- lithium barium antimonide LiBaSb (P6₃/mmc), element: Ba: r2SCAN+rVV10 frequency of the softest of the zone-centre optic and cell-doubling modes from r2SCAN with van der Waals interactions 36 cm-1